Simulation summary

La2Ir4Ga3Sb (P-4m2, tetragonal) by r²SCAN -> energy above hull (E_hull) 44 meV per atom, cohesive energy 5.54 eV atom⁻¹, density of states at the Fermi level 0.43 per eV per atom, unenhanced Sommerfeld coefficient γ 10.2 mJ/(mol K²), density ρ 11.64 g/cc, energy of formation including the spin-orbit interaction -0.786 eV atom⁻¹
MnCu5 (C2/m, monoclinic) by r²SCAN -> energy above hull (E_hull) 26 meV per atom, cohesive energy 3.79 eV atom⁻¹, density of states at the Fermi level 0.35 per eV per atom, unenhanced Sommerfeld coefficient γ 4.98 mJ/(mol K²), density ρ 8.61 g/cc
Mn2Te2Se (R-3m, rhombohedral) by r2SCAN+rVV10 -> energy above hull (E_hull) 63 meV per atom, cohesive energy 3.48 eV atom⁻¹, density of states at the Fermi level 0.28 per eV per atom, unenhanced Sommerfeld coefficient γ 3.30 mJ/(mol K²), density ρ 6.08 g/cc, energy of formation including the spin-orbit interaction -0.554 eV atom⁻¹
amorphous silicon-selenium-sulfur (21 at.% Si, 21 at.% Se and 58 at.% S) by r2SCAN+rVV10 (remark: a learned potential made the glass) -> phonon entropy Sph (T = 300 K) 3.75 k_B per atom, phonon zero-point energy 47.0 meV per atom
Nb12NiGa3 (Pmmm, orthorhombic) by r²SCAN -> energy above hull (E_hull) 48 meV per atom, cohesive energy 5.84 eV atom⁻¹, density of states at the Fermi level 1.14 per eV per atom, unenhanced Sommerfeld coefficient γ 42.9 mJ/(mol K²), density ρ 8.46 g/cc
(11-20)-oriented Co3Al4 surface (R3m, rhombohedral), film thickness 4.1 Å by PBEsol+DMFT -> electronic heat capacity coefficient 108.29 mJ/(mol K²)
Ba2U3S8 (C2/m, monoclinic) by r2SCAN+rVV10 -> energy above hull (E_hull) 87 meV per atom, cohesive energy 5.61 eV atom⁻¹, density of states at the Fermi level 0.31 per eV per atom, unenhanced Sommerfeld coefficient γ 9.5 mJ/(mol K²), density ρ 5.19 g/cc, energy of formation including the spin-orbit interaction -1.990 eV atom⁻¹
PbF2 (plumbous fluoride) (Fm-3m, cubic) by GGA-PBEsol -> lowest zone-center optical phonon frequency (negative if imaginary) 113.7 1/cm, mean linear expansion coefficient α at 300 K 25.80 ppm/K, mode-averaged Grüneisen parameter at T = 300 K 2.609, heat capacity at constant pressure (300 K) 75.12 J/(mol K), entropy at 298.15 K 110.64 J/(mol K); vs lab value: linear thermal expansion coefficient = 29 10⁻⁶/K (β, 300 K), Grüneisen parameter = 0.8 (fluorite, low-temperature limit), heat capacity = 74.28 J/(mol K) (fluorite, 300 K), standard entropy = 114.43 J/(mol K) (beta)
Li3Pd4Sb (I4/mmm, tetragonal) by r²SCAN -> energy above hull (E_hull) 7 meV per atom, cohesive energy 3.49 eV atom⁻¹, density of states at the Fermi level 0.28 per eV per atom, unenhanced Sommerfeld coefficient γ 5.20 mJ/(mol K²), density ρ 8.19 g/cc, energy of formation including the spin-orbit interaction -0.529 eV atom⁻¹
Cs2MoBr5I (I4mm, tetragonal), -1.5% equibiaxial strain in (001) by PBEsol+DMFT (remark: doubtful: the differences between the cells may be largely numerical noise or rounding) -> electronic heat capacity coefficient 135.18 mJ/(mol K²)
CV2 (P-3m1, trigonal) by PBEsol+DMFT -> electronic heat capacity coefficient 3.129 mJ/(mol K²); vs lab value: VC0.5 (alloy, orthorhombic, Pbcn): Sommerfeld coefficient = 2.27 mJ/(mol K²)
CoS (P63/m) by r²SCAN -> energy above hull (E_hull) 129 meV per atom, cohesive energy 4.22 eV atom⁻¹, density of states at the Fermi level 0.36 per eV per atom, unenhanced Sommerfeld coefficient γ 1.68 mJ/(mol K²), density ρ 4.06 g/cc; vs lab value: CoS (P63/mmc): cohesive energy = 805 kJ/mol (heats of formation); CoS (amorphous): density = 5.45 g/cm³
a-Zr30.1Mg4.5Sr3O51.8N10.6 by r2SCAN+rVV10 (remark: a learned potential made the glass) -> phonon entropy Sph (T = 300 K) 2.32 k_B per atom, phonon zero-point energy 67.1 meV per atom
MgHfNi2Bi2 (I-42d, tetragonal) by r²SCAN -> heat capacity Cv at 50 K 48.6 J/(mol K), heat capacity Cv at 100 K 101.4 J/(mol K), heat capacity Cv at 200 K 134.4 J/(mol K), heat capacity Cv at 298 K 142.2 J/(mol K), heat capacity Cv at 600 K 147.6 J/(mol K), heat capacity Cv at 1000 K 148.8 J/(mol K)
(10-10)-oriented Y6MoSb2 surface (P-62m, hexagonal), film thickness 14.0 Å by PBEsol+DMFT -> electronic heat capacity coefficient 16.830 mJ/(mol K²)
LaCo2Ge2 (I4/mmm, tetragonal) by PBEsol+DMFT -> electronic heat capacity coefficient 12.080 mJ/(mol K²)
Ba5Ga6O14 (Cmc21) by r2SCAN, harmonic, at constant volume -> molar heat capacity at constant volume at 298 K (harmonic, r²SCAN) 503 J/(mol K)
Ti3VFe4 (P4/mmm, tetragonal) by r²SCAN -> energy above hull (E_hull) 20 meV per atom, cohesive energy 4.86 eV atom⁻¹, density of states at the Fermi level 0.55 per eV per atom, unenhanced Sommerfeld coefficient γ 10.48 mJ/(mol K²), density ρ 6.52 g/cc
Cu3Al (P63/mmc) by PET-OMAD-S (machine-learned potential) -> entropy at 298.15 K 123.80 J/(mol K)
Rh3Sn2Ge (Cmcm, orthorhombic) by r²SCAN -> energy above hull (E_hull) 16 meV per atom, cohesive energy 4.97 eV atom⁻¹, density of states at the Fermi level 0.36 per eV per atom, unenhanced Sommerfeld coefficient γ 5.04 mJ/(mol K²), density ρ 9.67 g/cc, energy of formation including the spin-orbit interaction -0.510 eV atom⁻¹
Sr2MgPd4Ga3 (P-4m2, tetragonal) by r²SCAN -> energy above hull (E_hull) 14 meV per atom, cohesive energy 3.75 eV atom⁻¹, density of states at the Fermi level 0.49 per eV per atom, unenhanced Sommerfeld coefficient γ 11.5 mJ/(mol K²), density ρ 6.81 g/cc
Sc2Sn (Cmcm, orthorhombic) by r²SCAN -> energy above hull (E_hull) 95 meV per atom, cohesive energy 4.35 eV atom⁻¹, density of states at the Fermi level 0.69 per eV per atom, unenhanced Sommerfeld coefficient γ 4.86 mJ/(mol K²), density ρ 5.06 g/cc, energy of formation including the spin-orbit interaction -0.578 eV atom⁻¹
ScMg2Cu (Cmcm, orthorhombic) by r²SCAN -> energy above hull (E_hull) 36 meV per atom, cohesive energy 2.94 eV atom⁻¹, density of states at the Fermi level 0.66 per eV per atom, unenhanced Sommerfeld coefficient γ 6.28 mJ/(mol K²), density ρ 3.32 g/cc
HfRh4Zn2Ga (P4/mmm, tetragonal) by PBEsol+DMFT -> electronic heat capacity coefficient 3.296 mJ/(mol K²)
WRuAl (P3112, trigonal), lattice fixed to that of WCuAl by PBEsol+DMFT -> electronic heat capacity coefficient 5.391 mJ/(mol K²)
CaY3Zr2N6 (C2/m) by r²SCAN -> energy above hull (E_hull) 34 meV per atom, cohesive energy 6.42 eV atom⁻¹, density of states at the Fermi level 0.14 per eV per atom, unenhanced Sommerfeld coefficient γ 4.0 mJ/(mol K²), density ρ 5.83 g/cc
Y2Au4ZnAl3 (P-4m2, tetragonal) by r²SCAN -> energy above hull (E_hull) 19 meV per atom, cohesive energy 4.14 eV atom⁻¹, density of states at the Fermi level 0.45 per eV per atom, unenhanced Sommerfeld coefficient γ 10.7 mJ/(mol K²), density ρ 9.49 g/cc, energy of formation including the spin-orbit interaction -0.757 eV atom⁻¹
Y3IrGa3Ge2 (P-62m, hexagonal) by r²SCAN -> energy above hull (E_hull) 0.0 meV per atom, cohesive energy 4.87 eV atom⁻¹, density of states at the Fermi level 0.22 per eV per atom, unenhanced Sommerfeld coefficient γ 4.77 mJ/(mol K²), density ρ 7.66 g/cc, energy of formation including the spin-orbit interaction -0.900 eV atom⁻¹
ScPdPtSn (F-43m, cubic) by r²SCAN -> energy above hull (E_hull) 21 meV per atom, cohesive energy 5.21 eV atom⁻¹, density of states at the Fermi level 0.41 per eV per atom, unenhanced Sommerfeld coefficient γ 3.92 mJ/(mol K²), density ρ 11 g/cc, energy of formation including the spin-orbit interaction -0.923 eV atom⁻¹
La5YS6 (C2/m) by r²SCAN -> energy above hull (E_hull) 8 meV per atom, cohesive energy 5.86 eV atom⁻¹, density of states at the Fermi level 0.59 per eV per atom, unenhanced Sommerfeld coefficient γ 16.6 mJ/(mol K²), density ρ 5.45 g/cc
ScZrSi (P4/nmm, tetragonal) by r²SCAN -> energy above hull (E_hull) 109 meV per atom, cohesive energy 5.46 eV atom⁻¹, density of states at the Fermi level 0.64 per eV per atom, unenhanced Sommerfeld coefficient γ 4.53 mJ/(mol K²), density ρ 4.43 g/cc
CrFe2Ru (I-4m2, tetragonal) by PBEsol+DMFT -> electronic heat capacity coefficient 26.804 mJ/(mol K²)